Computed values

r2SCAN+rVV10 run on Ge2Bi5 (space group P-1) finished: ΔEf = 0.06 eV per atom
MACE-MPA-0 (machine-learned potential) run on Ag2Sn3 (space group P-3m1) finished: C11 = 49.24 GPa, C12 = 46.44 GPa, C13 = 40.09 GPa, C33 = 46.79 GPa, C44 = 4.99 GPa
r2SCAN+rVV10 run on Ta2N(11-2-1)/Bi2Se3(0001) stack (remark: this method failed a lab check: work of separation) finished: ideal work of separation = 2.17 J m⁻²
r2SCAN with HSE06 band edges run on cubic double perovskite barium yttrium tantalate, zirconium at the yttrium position (ZrY), in the growth limit that most favours this defect (remark: The perfect crystal gains by a distortion that a defect or a carrier set off in another calculation, so it is probably unstable at 0 K, and these numbers are for the undistorted form) finished: formation energy at the VBM for charge state +1 = -4.24 eV, formation energy at the VBM for charge state 0 = 0.72 eV
HSE06 run on monoclinic CuInSn (space group P2_1/m, monoclinic) finished: calculated bandgap = 0.00 eV
r2SCAN+U run on sigma-nickel(II) pyrophosphate finished: B0 = 137 GPa
r2SCAN+rVV10 run on triclinic Al2MoSe4 (space group P1, triclinic) finished: energy relative to competing phases = 61 meV/atom
r²SCAN run on trigonal ordered Mg0.125Cd0.875O (space group P3m1, trigonal) finished: minimum Mg–O interatomic distance = 1.97 Å, minimum Cd–O interatomic distance = 2.18 Å
r2SCAN+U run on triclinic BaNiInO4 (space group P-1, triclinic) finished: magnetization M = 0.00 μB/atom
r2SCAN+rVV10 run on triclinic C9H21Cl2N3OPt (space group P-1, triclinic) finished: per-atom electron population of the occupied C(2p) states = 2.9, occupied C 2p band center relative to the valence band maximum = -5.48 eV, per-atom electron population of the occupied O(2p) states = 4.7, occupied O 2p band center relative to the valence band maximum = -3.61 eV, per-atom electron population of the occupied Cl(3p) states = 5.5, occupied Cl 3p band center relative to the valence band maximum = -2.64 eV
r2SCAN+rVV10 run on Ca4Bi2O(001)/Sr4As2O(001) stack, fit 2 finished: ideal work of separation = 0.493 J m⁻², smallest cross-interface atomic separation = 2.93 Å, interface dipole (ID) = 0.841 eV
r²SCAN run on orthorhombic nickel monoaluminide (space group Pmmn, orthorhombic) finished: interband ε2 at 0.5 eV = 60, interband ε2 at 0.75 eV = 30, interband ε2 at 1 eV = 15, interband ε2 at 1.25 eV = 12, interband ε2 at 1.5 eV = 12, interband ε2 at 2 eV = 11
r2SCAN+rVV10 run on Fm-3m Ni(111) on R-3c InF3(0001) finished: smallest cross-interface atomic separation = 1.99 Å, interface dipole (ID) = -0.995 eV
r2SCAN+rVV10 run on PbPaBr6 (space group R-3) finished: ΔEf = -1.43 eV per atom
HSE06 run on cubic MgRhSb (space group F-43m, cubic), (110) face, film 6.6 angstroms in thickness finished: calculated bandgap = 0.00 eV
r2SCAN+rVV10 run on monoclinic copper(I) selenide (space group C2/m, monoclinic) finished: unscreened free-carrier plasma energy ħω_p = 1.84 eV, minimum principal-axis bare plasma energy ħω_p,min = 1.16 eV, lowest plasmon energy = 16.95 eV, αs (opaque sample) = 61 %, daylight transmission at 10 nm thickness = 33 %, width of the hyperbolic frequency range = 0.11 eV
r²SCAN run on monoclinic ordered Sn2Ge0.5Si0.5C (space group Pm, monoclinic), [100] axis strained uniaxially by +4.5% finished: first-shell Sn bond distance (max.) = 2.955 Å, mean transverse strain ε_trans = -1.264 %
r2SCAN + spin-orbit coupling run on Ba3P2S8 (space group P-3m1), holes finished: thermopower at 300 K for a doping level of 1e+18 cm⁻³ = 521 μV K⁻¹, thermopower at 300 K for a doping level of 1e+19 cm⁻³ = 322 μV K⁻¹, thermopower at 300 K for a doping level of 1e+20 cm⁻³ = 129 μV K⁻¹, thermopower at 300 K for a doping level of 1e+21 cm⁻³ = 64 μV K⁻¹
r²SCAN run on tetragonal Ti5Fe4Ru (space group P4/mmm, tetragonal) finished: rigidity modulus = 115 GPa, E = 293 GPa, Poisson's ratio ν = 0.27, density ρ = 7.17 g/cm3, bulk modulus = 210 GPa, universal elastic anisotropy (AU) = 0.42
HSE06 run on 1:2 ordered perovskite barium calcium tantalate finished: calculated bandgap = 4.85 eV
HSE06 + spin-orbit coupling run on orthorhombic ordered CdTe0.75S0.25 (space group Pmm2, orthorhombic), hole-type charge carriers finished: thermopower at 900 K for a doping level of 1e+18 cm⁻³ = 609 μV K⁻¹, thermopower at 900 K for a doping level of 1e+19 cm⁻³ = 413 μV K⁻¹, thermopower at 900 K for a doping level of 1e+20 cm⁻³ = 225 μV K⁻¹, thermopower at 900 K for a doping level of 1e+21 cm⁻³ = 78 μV K⁻¹
HSE06 + spin-orbit coupling run on monoclinic lithium yttrium tungstate (space group P2/c, monoclinic), hole-type charge carriers finished: peak τ-scaled power factor σS²/τ at 300 K = 7.9 ×10¹⁰ W/(m K² s)
r2SCAN+rVV10 run on triclinic C18H14F4I2N2S2 (space group P-1, triclinic) finished: calculated bandgap = 3.69 eV
r2SCAN+rVV10 run on orthorhombic La3Sb2Te (space group Immm, orthorhombic) finished: unscreened free-carrier plasma energy ħω_p = 3.42 eV, minimum principal-axis bare plasma energy ħω_p,min = 3.36 eV, lowest plasmon energy = 1.03 eV, spectral width of the transmission window above the plasmon = 0.39 eV, αs (opaque sample) = 64 %, daylight transmission at 10 nm thickness = 43 %
HSE06 run on tetragonal Y3Si6N11 (space group P4bm, tetragonal) finished: calculated smallest direct band-gap energy Eg,dir = 4.33 eV, bandgap calculated with spin–orbit coupling (SOC) = 4.31 eV
HSE06 run on tetragonal Hf5Pd3 (space group P4/mmm, tetragonal) finished: ΔEf = -0.60 eV per atom
r2SCAN with HSE06 band edges run on w-BN (space group P63mc), O on N's site, in the growth that favours it most finished: defect formation energy E^f for a mid-gap Fermi level = 1.91 eV
PBEsol run on monoclinic CuAg (space group P2_1/m, monoclinic) finished: average distance from the Cu site to its 12 nearest neighbors = 2.705 Å
PBEsol run on Li2CAs2 (space group I4/mmm) (remark: doubtful) finished: εs = 19.8
r²SCAN run on monoclinic Cs3MgInSn3 (space group Pm, monoclinic) finished: density ρ = 3.97 g/cm3, energy relative to competing phases = 32 meV/atom, energy of cohesion = 2.31 eV per atom
HSE06 + spin-orbit coupling run on monoclinic LaAsP4 (space group P2_1/m, monoclinic) finished: intrinsic S at T = 600 K along the principal axis with the smallest σ = -349 μV K⁻¹, intrinsic S at T = 900 K along the principal axis with the smallest σ = -262 μV K⁻¹
r2SCAN + spin-orbit coupling run on AgZnInTe3 (space group Cm) (remark: The undoped crystal's own electrons and holes change the coefficient by 10 μV/K or more up to 10¹⁸ per cm³ at 600 K and up to 10¹⁹ at 900 K, and the second set's often at heavier doping and lower temperature too. Those values hang on the gap, and on giving electrons and holes the same relaxation time. r2SCAN usually makes a gap too narrow. HSE06 gives these bands a gap of 0.87 eV) finished: undoped Seebeck coefficient α at 300 K (scattering rate ∝ DOS) = -799 μV K⁻¹, undoped Seebeck coefficient α at 600 K (scattering rate ∝ DOS) = -404 μV K⁻¹, undoped Seebeck coefficient α at 900 K (scattering rate ∝ DOS) = -266 μV K⁻¹